First-principles data

Tl2AgNpS4 (#10); r²SCAN; energy above hull 84 meV/atom; cohesive energy 3.77 eV/atom; density 7.45 g/cm³
Cu2O3 (#167); r²SCAN; energy above hull 66 meV/atom; cohesive energy 3.82 eV/atom; density 6.20 g/cm³
AgGe2BO6 (C2/c); r²SCAN; energy above hull 60 meV/atom; cohesive energy 5.09 eV/atom; density 4.74 g/cm³
TlFe2AuBr8 (P-1); r²SCAN+U+rVV10; energy above hull 93 meV/atom; density 4.95 g/cm³; formation energy with spin-orbit coupling -0.543 eV/atom
langbeinite-type K2Ca2(SO4)3 (#198); r²SCAN; energy above hull 16 meV/atom; cohesive energy 4.82 eV/atom; density 2.58 g/cm³; vs experimental value: density 2.615 g/cm³ (calcium langbeinite, cubic, high-temperature phase, above 184 C, X-ray)
Rb4GeSiSe6 (#8); r²SCAN+rVV10; energy above hull 1 meV/atom; cohesive energy 3.45 eV/atom; density 3.83 g/cm³
CsNiScF6 (#74); r²SCAN+U; energy above hull 0.0 meV/atom; density 3.93 g/cm³
Cs3TiCl7 (#127); r²SCAN+rVV10; energy above hull 32 meV/atom; cohesive energy 3.72 eV/atom; density 3.31 g/cm³
C10H12BrNO3 (P21); r²SCAN+rVV10; energy above hull 269 meV/atom; cohesive energy 4.69 eV/atom; density 1.77 g/cm³
Rb3La2PuSe6 (#12); r²SCAN+rVV10; energy above hull 1 meV/atom; cohesive energy 4.57 eV/atom; density 5.25 g/cm³; formation energy with spin-orbit coupling -1.991 eV/atom
SrLaAuO3 (#63); r²SCAN; energy above hull 95 meV/atom; cohesive energy 5.47 eV/atom; density 6.84 g/cm³; formation energy with spin-orbit coupling -2.520 eV/atom
La7SbAs5 (#63); r²SCAN+rVV10; energy above hull 5 meV/atom; cohesive energy 5.33 eV/atom; density 6.03 g/cm³; formation energy with spin-orbit coupling -1.661 eV/atom